First-principles data

Task: estimate the r2SCAN+U result for BiMg₃₀VO₃₂ in P4/mmm.
Answer: formation energy relative to the convex hull 117 meV/atom, calculated density 4.01 g/cc and energy of formation including the spin-orbit interaction -2.860 eV/atom

Task: estimate the r2SCAN+rVV10 result for K6AgBr5 in C2/m.
Answer: formation energy relative to the convex hull 59 meV/atom, cohesive energy of the solid 2.93 eV/atom and calculated density 2.87 g/cc

Task: estimate the DFT-r2SCAN result for HoAlO3 in Pnma (remark: 4f levels left out).
Answer: formation energy relative to the convex hull 0.0 meV/atom and calculated density 7.92 g/cc

Task: estimate the DFT-r2SCAN result for RbAu(SO₄)₂ in P-1.
Answer: formation energy relative to the convex hull 0.0 meV/atom, cohesive energy of the solid 4.06 eV/atom, calculated density 4.43 g/cc and energy of formation including the spin-orbit interaction -1.337 eV/atom

Task: estimate the DFT-r2SCAN result for Zr5B6 in Cmmm.
Answer: formation energy relative to the convex hull 49 meV/atom, cohesive energy of the solid 6.78 eV/atom and calculated density 6.22 g/cc

Task: estimate the r2SCAN+U result for SrCrF₄ in I4/mcm.
Answer: formation energy relative to the convex hull 0.0 meV/atom and calculated density 4.07 g/cc
As measured, SrCrF4 (I-4c2) has a density of 4.11 g/cm³ (direct density measurement).

Task: estimate the r2SCAN+rVV10 result for BeSnCl4 in Pmn21.
Answer: formation energy relative to the convex hull 41 meV/atom, cohesive energy of the solid 3.52 eV/atom, calculated density 2.95 g/cc and energy of formation including the spin-orbit interaction -1.416 eV/atom

Task: estimate the r2SCAN+rVV10 result for CsLiNpBr6 in P-31c.
Answer: formation energy relative to the convex hull 55 meV/atom, cohesive energy of the solid 3.56 eV/atom, calculated density 4.07 g/cc and energy of formation including the spin-orbit interaction -1.759 eV/atom

Q: What does DFT-r2SCAN give for Cs₆BaF₈ in Fm-3m?
A: The formation energy relative to the convex hull is 34 meV/atom, the cohesive energy of the solid is 3.97 eV/atom and the calculated density is 4.17 g/cc.

Q: What does DFT-r2SCAN give for Sr₂PtNpO₆ in C2/m?
A: The formation energy relative to the convex hull is 47 meV/atom, the cohesive energy of the solid is 5.76 eV/atom, the calculated density is 7.78 g/cc and the energy of formation including the spin-orbit interaction is -2.725 eV/atom.

Task: estimate the r2SCAN+U result for FrLuMo2O8 in P-3m1.
Answer: formation energy relative to the convex hull 7 meV/atom, calculated density 4.61 g/cc and energy of formation including the spin-orbit interaction -2.509 eV/atom

Q: What does r2SCAN+rVV10 give for K₃IBrCl in P2₁/m?
A: The formation energy relative to the convex hull is 31 meV/atom, the cohesive energy of the solid is 3.13 eV/atom, the calculated density is 2.72 g/cc and the energy of formation including the spin-orbit interaction is -1.950 eV/atom.

Task: estimate the r2SCAN+rVV10 result for KIn₂AlCl₆ in P-3m1.
Answer: formation energy relative to the convex hull 66 meV/atom, cohesive energy of the solid 3.37 eV/atom and calculated density 2.69 g/cc

Task: estimate the r2SCAN+rVV10 result for ZnSnSb2 in I-42d.
Answer: formation energy relative to the convex hull 0.0 meV/atom, cohesive energy of the solid 2.77 eV/atom, calculated density 5.72 g/cc and energy of formation including the spin-orbit interaction -0.082 eV/atom
In experiments on it, the density is 5.752 g/cm³ (chalcopyrite, X-ray).

Task: estimate the DFT-r2SCAN result for Tl₃Cd₂SbO₆ in C2/m.
Answer: formation energy relative to the convex hull 40 meV/atom, cohesive energy of the solid 3.48 eV/atom, calculated density 9.32 g/cc and energy of formation including the spin-orbit interaction -1.110 eV/atom

Task: estimate the DFT-r2SCAN result for Tl₂ThU₃O₁₂ in R-3m.
Answer: formation energy relative to the convex hull 77 meV/atom, cohesive energy of the solid 6.34 eV/atom, calculated density 6.90 g/cc and energy of formation including the spin-orbit interaction -2.994 eV/atom

Q: What does r2SCAN+rVV10 give for CsRb₂Hg₂Br₇ in I4/mmm?
A: The formation energy relative to the convex hull is 24 meV/atom, the cohesive energy of the solid is 2.48 eV/atom, the calculated density is 4.92 g/cc and the energy of formation including the spin-orbit interaction is -1.281 eV/atom.

Q: What does DFT-r2SCAN give for BaTbIO₆ in P312 (remark: 4f levels left out)?
A: The formation energy relative to the convex hull is 1 meV/atom, the calculated density is 5.65 g/cc and the energy of formation including the spin-orbit interaction is -2.054 eV/atom.

Q: What does r2SCAN+rVV10 give for orthorhombic BaI₂?
A: The formation energy relative to the convex hull is 0.0 meV/atom, the cohesive energy of the solid is 3.81 eV/atom, the calculated density is 5.19 g/cc and the energy of formation including the spin-orbit interaction is -2.079 eV/atom.
In experiments on it, the cohesive energy is 236.3 kcal/mol, the density is 5.1 g/cm³ (298 K) and the formation enthalpy is -144.7 kcal/mol (298.15 K).

Q: What does DFT-r2SCAN give for KTl(CN)4 in I41/a?
A: The formation energy relative to the convex hull is 493 meV/atom, the cohesive energy of the solid is 4.92 eV/atom, the calculated density is 2.79 g/cc and the energy of formation including the spin-orbit interaction is 0.337 eV/atom.

Task: estimate the DFT-r2SCAN result for Tl₂CaPtO₆ in P2₁/c.
Answer: formation energy relative to the convex hull 40 meV/atom, cohesive energy of the solid 4.18 eV/atom, calculated density 9.45 g/cc and energy of formation including the spin-orbit interaction -1.268 eV/atom

Q: What does r2SCAN+U give for Mg₃Mn₃(AsO₄)₄ in P2₁/c?
A: The formation energy relative to the convex hull is 39 meV/atom and the calculated density is 3.98 g/cc.

Task: estimate the DFT-r2SCAN result for NaCuCdS2 in P3m1.
Answer: formation energy relative to the convex hull 12 meV/atom, cohesive energy of the solid 3.19 eV/atom and calculated density 4.36 g/cc

Task: estimate the r2SCAN+rVV10 result for C₁₆H₂₂N₄NiO₁₀S₂ in P-1.
Answer: formation energy relative to the convex hull 183 meV/atom, cohesive energy of the solid 4.72 eV/atom and calculated density 1.76 g/cc